{"compound": "In₀.₁₂₅Al₀.₅Ga₀.₃₇₅N/Al₀.₃₇₅Ga₀.₆₂₅N heterostructure, coherently strained to (0001)-oriented GaN", "method": "HSE06 + SOC", "remark": "this method failed a lab check: barrier for holes", "VBO (In₀.₁₂₅Al₀.₅Ga₀.₃₇₅N − Al₀.₃₇₅Ga₀.₆₂₅N) [eV]": 0.121}
{"compound": "monoclinic Sc₂YLaGe₂O₁₀", "space_group": "C2", "method": "WC", "remark": "doubtful: it includes the strain energy of another functional's geometry", "mixing energy relative to LaScGeO₅ and YScGeO₅ in the C2/c structure [meV/atom]": -0.052}
{"compound": "YCuAl2", "space_group": "R-3m", "method": "r²SCAN", "calculated band gap [eV]": 0.0}
{"compound": "orthorhombic W₂IrCuAl₂ intermetallic", "space_group": "F222", "method": "PET-OMAD-S (machine-learned potential)", "Hill-averaged shear modulus GH [GPa]": 70.34, "aggregate Young's modulus Y (VRH) [GPa]": 190.3, "Hill-averaged Poisson ratio": 0.353, "vL (polycrystal) [km s⁻¹]": 4.941, "transverse wave speed cT in a polycrystalline solid [km s⁻¹]": 2.356, "θD from the mean sound velocity [K]": 321.4}
{"compound": "rhombohedral GaZnAsS", "space_group": "R3m", "system": "electrons as charge carriers", "method": "r2SCAN + SOC", "max. power factor/τ (T = 300 K) [×10¹⁰ W/(m K² s)]": 4.0, "max. power factor/τ (T = 600 K) [×10¹⁰ W/(m K² s)]": 16, "max. power factor/τ (T = 900 K) [×10¹⁰ W/(m K² s)]": 37}
{"compound": "ferroelectric Ta₂Bi₂SrO₉", "method": "r²SCAN", "Sr-projected mean phonon frequency [1/cm]": 144, "Bi-projected mean phonon frequency [1/cm]": 99, "Ta-projected mean phonon frequency [1/cm]": 183, "O-projected mean phonon frequency [1/cm]": 407}
{"compound": "tetragonal calcium palladium platinum antimonide (Ca₂PdPt₃Sb₄)", "space_group": "P-4m2", "method": "r²SCAN", "Im ε_inter at ħω = 0.5 eV": 63, "Im ε_inter at ħω = 0.75 eV": 43, "Im ε_inter at ħω = 1 eV": 27, "Im ε_inter at ħω = 1.25 eV": 23, "Im ε_inter at ħω = 1.5 eV": 19, "Im ε_inter at ħω = 2 eV": 8.6}
{"compound": "tetragonal hafnium cobalt arsenide (HfCo₄As₂)", "space_group": "P4₂/mnm", "method": "r2SCAN + SOC", "Co orbital magnetic moment (spin quantization axis along c) [μ_B]": 0.071}
{"compound": "rhombohedral uranium hafnium carbide (UHf₃C₄)", "space_group": "R-3m", "method": "r²SCAN", "calculated band gap [eV]": 0.0}
{"compound": "monoclinic lead copper iodide (Pb₃Cu₂I₈)", "space_group": "C2/m", "method": "r2SCAN+rVV10", "Bader volume averaged over Pb sites [Å3]": 26.7, "Bader volume averaged over Cu sites [Å3]": 16.6, "Bader volume averaged over I sites [Å3]": 47.4}
{"compound": "hexagonal MoIr₃ intermetallic", "space_group": "P6₃/mmc", "system": "(0001) biaxial strain, ε = +0.75%", "method": "r2SCAN-L", "DOS within ~0.2 eV of EF [states/eV per atom]": 0.656, "energy relative to the unstrained structure [meV/atom]": 2.880, "average in-plane normal stress (+ tensile, − compressive) [GPa]": 4.678}
{"compound": "orthorhombic MgMn₂Au₂Sn intermetallic", "space_group": "Imm2", "method": "r²SCAN", "remark": "not the ground state; doubtful: two programs disagree under PBEsol", "mixing energy relative to MgMn₄Sn and MgAu₄Sn in the F-43m structure [meV/atom]": -341.8}
{"compound": "monoclinic AlLiAs₂O₇", "space_group": "C2", "system": "at 300 kelvin", "method": "r²SCAN", "lattice thermal conductivity along the a axis within a single 100 nm grain [W/(m·K)]": 4.1, "lattice thermal conductivity along the b axis within a single 100 nm grain [W/(m·K)]": 3.4, "lattice thermal conductivity along the c axis within a single 100 nm grain [W/(m·K)]": 4.5}
{"compound": "hexagonal scandium magnesium iridium germanide (Sc₃Mg₃IrGe₂)", "space_group": "P-62m", "method": "r²SCAN", "C11 [GPa]": 149, "C12 [GPa]": 53.7, "C13 [GPa]": 58.3, "C33 [GPa]": 144, "C44 [GPa]": 72.4}
{"compound": "Rb2InBiI6", "space_group": "R3", "system": "at 3 GPa", "method": "r²SCAN", "lowest optical-branch frequency at the BZ center (negative for an imaginary mode) [1/cm]": 11.19}
{"compound": "rhombohedral ordered Ga₀.₈Al₀.₂Sb", "space_group": "R3m", "system": "Mn(Ga) center, 3a site at (0, 0, 0.2)", "method": "r2SCAN+rVV10 with HSE06 band edges", "charge-state transition level (0/-) referenced to the VBM [eV]": 0.02, "charge-state transition level (0/-) under the CBM [eV]": 0.94}